When La2STeH2 in P-3m1 (+3% uniaxial strain along [1-100], other dimensions held) is calculated with PET-MAD-S 1.6+D3(BJ) (machine-learned potential), the strain energy Es is 7.405 meV atom⁻¹ and the axial stress under uniaxial loading (tensile positive) is 3.766 GPa.
When Li on Ca's site in Ca3WO6 in P21/c (site 2a at 0 0 0) is calculated with r2SCAN with HSE06 band edges (remark: further charges may be stable), the (0/+3) charge transition level above the VBM is 1.05 eV, the (0/+3) charge transition level below the CBM is 3.63 eV, the (-1/0) charge transition level above the VBM is 1.16 eV and the (-1/0) charge transition level below the CBM is 3.52 eV.
We ran r2SCAN+rVV10 on MgCu2Te3 in P21/m and found that its density of states at the Fermi level is 0.26 per eV per atom.
When Ga5AsSb4 in I-4m2 is calculated with PBEsol, the K0 is 54 GPa.
When Pt3PdHf4Ge4 in P-43m is calculated with r2SCAN, the volume per atom is 19.2 Å³/atom.
We ran r2SCAN with HSE06 band edges on Ho replacing Cd (Ho_Cd) in NaCl-type cadmium monosulfide (remark: Its formation energy is below zero at every Fermi level, so either the crystal takes up this defect in bulk, or a competing phase that would limit it isn't listed; 4f levels left out) and found that its (0/+1) charge transition level above the VBM is 1.23 eV and its (0/+1) charge transition level below the CBM is 0.00 eV.
When W5AlTa4 in P4/mmm (+1% biaxial (001) strain at constant perpendicular cell length) is calculated with PBEsol, the computed electronic band gap is 0.00 eV.
When In2WTi5 in I4/mmm is calculated with r2SCAN, the principal EFG component Vzz at the W site is 25.8 ×10²¹ V/m², the quadrupole asymmetry parameter for tungsten is 0.01, the principal EFG component Vzz at the In site is -7.25 ×10²¹ V/m², the quadrupole asymmetry parameter for indium is 0.02, the size of the In NMR quadrupolar coupling CQ is 135 MHz and the position of the highest-frequency peak in the indium NQR spectrum is 22.6 MHz.
When Ti5ZrC6 in C2/m is calculated with r2SCAN, the density is 5.23 g/cm3, the decomposition energy ΔEd (compound minus competing phases) is 45 meV atom⁻¹, the E_coh is 7.17 eV per atom and the total density of states (TDOS) at EF is 0.13 per eV per atom.
We ran r2SCAN+U on VGaMgO4 in P4122 (T = 600 K) and found that its lattice thermal conductivity is 14 W m⁻¹ K⁻¹, its isotopically pure lattice thermal conductivity is 14 W m⁻¹ K⁻¹, its κph with boundary scattering for 100 nm grains is 7.8 W m⁻¹ K⁻¹, its lattice thermal diffusivity is 3.7 mm²/s, its CV/V is 3.69 MJ/(m³ K) and its anharmonic phonon linewidth as a percentage of phonon frequency (weighted by heat capacity) is 1.8.
We ran r2SCAN on Mn2WSi in P4/mmm and found that its 450 nm reflectance is 62 %, its 550 nm reflectance is 59 %, its 633 nm reflectance is 58 % and its 650 nm reflectance is 57 %.
We ran r2SCAN on AlMo4W in C2/m and found that its elastic modulus c46 is -1.3 GPa.
We ran r2SCAN + SOC on n-type conduction in CuY3GeS7 in P63 and found that its thermoelectric power at 900 K and a carrier density of 1e+18 cm⁻³ is -709 μV K⁻¹, its thermoelectric power at 900 K and a carrier density of 1e+19 cm⁻³ is -511 μV K⁻¹, its thermoelectric power at 900 K and a carrier density of 1e+20 cm⁻³ is -315 μV K⁻¹ and its thermoelectric power at 900 K and a carrier density of 1e+21 cm⁻³ is -125 μV K⁻¹.
We ran r2SCAN on electron self-trapping in ZnMg3O4 in Pmmm (remark: no self-trapped carrier was found) and found that its trapping energy is 0.00 eV.
When Bi4InCa in Cmcm is calculated with r2SCAN+rVV10, the 450 nm reflectance is 67 %, the 550 nm reflectance is 76 %, the 633 nm reflectance is 78 % and the 650 nm reflectance is 79 %.
We ran r2SCAN on CrLaSi2 in Cmcm and found that its volume per atom is 19.8 Å³/atom.
We ran r2SCAN on the (010) surface of Cd4OS3 in Pmn21 and found that its E_surf is 0.48 J m-2.
When La2Mg2Sb3 in C2/m is calculated with r2SCAN+rVV10, the saturation magnetisation μ_0M_s is 0.019 T and the spin polarization P at the Fermi energy is -2 %.
When S replacing C (S_C) (next to 6 Ti) in Ti4HfC2N3 in R3m (1/8 substitution) is calculated with rMS-RPBEl (remark: doubtful: it includes the strain energy of another functional's geometry), the substitution energy is 0.73 eV.
We ran r2SCAN+rVV10 on NaSeO2 in P2/c and found that its formation enthalpy is -1.31 eV per atom.
When C on N's site next to Cd on Ga's site in wurtzite GaN in P63mc is calculated with r2SCAN (remark: C_N–Cd_Ga(+4) may not be converged), the (+2/+4) charge transition level above the VBM is 0.26 eV.
We ran r2SCAN on ZrIn2CaO6 in R3 (remark: signs depend on the cell's orientation) and found that its electronic contribution to the Pockels coefficient r33 is 0.07 pm/V, its electronic contribution to the Pockels coefficient r11 is -0.44 pm/V, its electronic contribution to the Pockels coefficient r13 is -0.04 pm/V, its electronic contribution to the Pockels coefficient r51 is -0.04 pm/V, its electronic contribution to the Pockels coefficient r41 is 0.00 pm/V and its electronic contribution to the Pockels coefficient r22 is -0.25 pm/V.
When Ca4NdO10B3 in Cm is calculated with r2SCAN, the me* (DOS) is 1.2 m_e, the CB effective density of states at room temperature is 3.4e+19 cm⁻³, the energy separation to the next conduction band is 0.32 eV, the mh is 2.9 m_e, the mh* (DOS) is 3.0 m_e and the effective density of states in the valence band at room temperature is 1.3e+20 cm⁻³.
When Si replacing P (Si_P) in MgP2 in P43212 (8b site (0.2, 0.72, 0.44)) is calculated with r2SCAN with HSE06 band edges, the number of unpaired electrons per defect of charge +1 is 0.00, the number of unpaired electrons per defect of charge 0 is 1 and the number of unpaired electrons per defect of charge -1 is 0.00.